Simulation summary

monoclinic Ga3Ni8Co [C2/m, No. 12]
functional: r2SCAN meta-GGA
unit cell volume (24 atoms): 267.6 Å³

sphalerite (zinc sulfide)
functional: PET-MAD-S 1.6 (machine-learned potential)
cell volume V (Z = 4): 156.6 Å³
volume per atom: 19.58 Å³